Computed values

At the DFT-PBEsol level, Nb2Co8NiAl [P3m1] shows a cell volume per atom of 11.6 Å³/atom. According to DFT (LDA), a 2D form of titanium(IV) telluride (TiTe2) has a vacuum work function of 5.03 eV. According to dielectric-dependent PBE0, amorphous Mg0.8Si0.2O0.87N0.22 on GaN (remark: a learned potential made the glass) has a computed Eg (insulator) of 4.838 eV. At the r²SCAN shifted to the HSE06 gap + SOC level, Cd2PbRb2Te4 [C2/m] shows a computed absorption edge offset above Eg of 0.25 eV, a photon energy at which the direct absorption coefficient reaches 10 μm⁻¹ of 2.41 eV, a coefficient of direct absorption for 589 nm light of 3.0 per μm and an ideal PCE at 0.5 μm absorber thickness (direct transitions only) of 21.6 %. According to DFT-r2SCAN, ZnBiO3 [P-1] has an E_hull of 70 meV/atom, an energy of cohesion of 3.70 eV atom⁻¹, a volumetric mass density of 8.59 g cm⁻³ and a SOC-corrected formation energy of -1.152 eV atom⁻¹. According to DFT-r2SCAN, UMgRa2O6 [Fm-3m] has a 6d orbital population per U atom (occupied states) of 1.9, a barycentre of the filled part of the U 6d band referenced to the valence band edge Ev of -2.97 eV, a 5f orbital population per U atom (occupied states) of 2.5, a barycentre of the filled part of the U 5f band referenced to the valence band edge Ev of -1.74 eV, a 2p orbital population per O atom (occupied states) of 5.0 and a barycentre of the filled part of the O 2p band referenced to the valence band edge Ev of -1.74 eV. At the DFT-r2SCAN level, stannite-type GaZn2CuS4 shows an aa component of the lattice thermal conductivity tensor at 300 K (BTE with r2SCAN force constants) of 15.91 W/mK, a κL along b at 300 K (r2SCAN, phonon BTE) of 15.91 W/mK, a phonon thermal conductivity along the c axis at 300 K from r2SCAN Boltzmann transport calculations of 16.61 W/mK, a phonon mean free path at 50% cumulative lattice thermal conductivity at 300 K (BTE, r2SCAN) of 314.3 nm, a κL (avg., isotopically pure, 300 K, r2SCAN-BTE) of 16.39 W/mK and a proportion of heat-carrying phonon scattering due to four-phonon interactions in an r2SCAN BTE calculation at 300 K of 14.0 %. At the DFT-r2SCAN level, AgCrTiS4 [I212121] (at 300 K) shows a κL,a of 2.7 W/mK, a b-axis lattice thermal conductivity of 2.3 W/mK and a lattice thermal conductivity along the c axis of 1.9 W/mK. According to DFT-HSE06, RuCuNiPt [Imm2] has a computed bandgap of 0.00 eV. At the DFT-r2SCAN level, NiTi2Zr [Cmcm] (spin-orbit: if heavy) shows a logarithmically averaged phonon energy ħω_log of 14.8 meV, a London magnetic penetration depth of the defect-free crystal (r2SCAN plus any SOC correction) of 92 nm, a ξ0 (clean limit, r2SCAN + any SOC correction) of 25 nm, a r2SCAN Fermi-surface spread of the superconducting gap Δk, including any spin-orbit correction of 32 % and a r2SCAN λ⟨ω²⟩ with spin-orbit correction where applied of 268 meV². At the DFT-r2SCAN level, AuGeS [Pmn21] shows a ρλ product along the least favorable axis of 26.8 ×10⁻¹⁶ Ω m². At the DFT-HSE06 level, a random alloy of AgGaS0.75Se1.25 [I-42d] shows a computed bandgap of 1.67 eV. At the r²SCAN with HSE06 band edges level, interstitial Al in zinc-blende AlP [F-43m] (in the growth that favours it most) shows a formation energy (charge +3, Fermi level at VBM) of -0.81 eV, a formation energy (charge +1, Fermi level at VBM) of 1.92 eV and a formation energy (charge 0, Fermi level at VBM) of 4.16 eV. At the Boltzmann equation in r²SCAN level, half-Heusler CoZrAs (temperature: 300) shows a r2SCAN direction-averaged lattice thermal conductivity κL at 300 K of 23.4 W/mK, a smallest principal value of the lattice thermal conductivity tensor at 300 K from the Boltzmann transport equation with r²SCAN of 23.38 W/mK, a κph anisotropy ratio (max/min, 300 K, r2SCAN-BTE) of 1.00, a mean relative phonon linewidth at 300 K (BTE, r2SCAN) of 0.43 % and an off-diagonal fraction κOD/κL at 300 K (BTE, r2SCAN) of 0.45 %. According to OFR2, Ga3AuNi4 [P4/mmm] (remark: doubtful: it includes the strain energy of another functional's geometry) has an enthalpy of formation of -0.29 eV atom⁻¹. According to r²SCAN+U shifted to the HSE06 gap, NiTlK2F6 [R-3] has a n∞ of 1.63, a clamped-ion dielectric permittivity ε(∞) of 2.67, a RI at 589 nm of 1.73, a Δn(λ → ∞) of 0.012, a birefringence Δn at 589 nm of 0.078 and a photon energy at which the direct absorption coefficient reaches 1 μm⁻¹ of 2.56 eV. At the DFT-r2SCAN level, In2Ni2Ca [C2/m] shows a 3d orbital population per Ni atom (occupied states) of 9.0, an occupied Ni 3d band centre relative to EF of -1.69 eV, a 5s orbital population per In atom (occupied states) of 1.3, an occupied In 5s band centre relative to EF of -5.87 eV, a 5p orbital population per In atom (occupied states) of 2.4 and an occupied In 5p band centre relative to EF of -2.89 eV. According to r²SCAN+rVV10, Pnma PtSi(100) on R-3 CaSnO3(01-12) (remark: this method failed a lab check: work of separation) has a work of separation (WoS) of 1.68 J/m^2. At the r²SCAN+rVV10 level, stannite ZnCu2SiTe4 [I-42m] shows a density of states effective mass for electrons of 0.36 m_0, a Nc at 300 K of 5.4e+18 cm^-3, an energy separation to the next conduction band of 1.06 eV, a hole mass of 0.42 m_0, a valence-band density-of-states effective mass of 0.95 m_0 and an effective density of states in the valence band at 300 K of 2.3e+19 cm^-3. At the r²SCANh level, Zn16Se15Br [Cm] shows a net magnetization of 0.00 μ_B/atom. At the r²SCAN+U level, HfMn2CaO6 [R3] shows a shortest Mn–O distance of 1.91 angstrom, a shortest Hf–O distance of 2.06 angstrom and a shortest Ca–O distance of 2.29 angstrom. According to rev-vdW-DF2, stannous selenide (SnSe) [P3m1] has an enthalpy of formation of -0.40 eV atom⁻¹. Experimentally, SnSe (Pnma) has a formation enthalpy of -86.4 kJ/mol. According to DFT-r2SCAN, Ir4RuCo3 [P4/mmm] has a ρλ product along the least favorable axis of 13.9 ×10⁻¹⁶ Ω m² and a degree of spin polarization of the current of 8 %. At the DFT-r2SCAN level, AuAgYLa [F-43m] shows an enthalpy of formation of -0.56 eV atom⁻¹. According to r²SCAN+rVV10, ML α-In2Se3 (octahedral In down) on a Co(0001) electrode (remark: the sheet didn't stay whole) has an unrelaxed separation energy per unit area of 2.105 J/m^2, a vertical distance between the monolayer and the surface of 2.112 angstrom, a WF of the contact of 5.133 eV and a ΔE_vac on adding the sheet of -0.632 eV. At the DFT-r2SCAN level, Sn10Cd11Li18S38 [P1] shows a shear modulus G of 15 GPa and an E of 40 GPa. According to DFT-r2SCAN, ZnCoON [P4/nmm] (at 300 K) has a κL,a of 22 W/mK, a b-axis lattice thermal conductivity of 22 W/mK and a lattice thermal conductivity along the c axis of 13 W/mK. At the r²SCAN with HSE06 band edges level, Sn on Si(110) shows an electron injection barrier of 0.64 eV and a hole injection barrier of 0.48 eV. Experiment gives Sn on Si a Schottky barrier for electrons of 0.58 eV (100 to 200 K, n-type, polycrystalline contact, (111) and (100) faces, C-V). According to r²SCAN+rVV10 with HSE06 band edges, a Ga vacancy (VGa) in AlGa4Sb5 [R3m] (Wyckoff position 3a at (0, 0, 0), chemical potentials most favourable to the defect) (remark: further charges may be stable) has a formation energy (EF = Eg/2) of 1.57 eV. At the DFT-r2SCAN level, BaZnIn2Sn [Imm2] shows a reflectivity for light of wavelength 450 nm of 61 %, a reflectivity for light of wavelength 550 nm of 58 %, a reflectivity for light of wavelength 633 nm of 58 % and a reflectivity for light of wavelength 650 nm of 58 %. At the DFT-r2SCAN level, Bi6Sn4AuAg [P1] shows a volumetric mass density of 7.536 g cm⁻³, an avg. NN distance rNN of 2.829 angstrom, an a-axis length of 8.131 angstrom, a b of 8.183 angstrom, a lattice parameter c of 8.206 angstrom and an average distance from Ag to its 4 nearest neighbors of 2.801 angstrom. According to MS0, AlGaNP [Pmc21] has an enthalpy of formation of -0.65 eV atom⁻¹.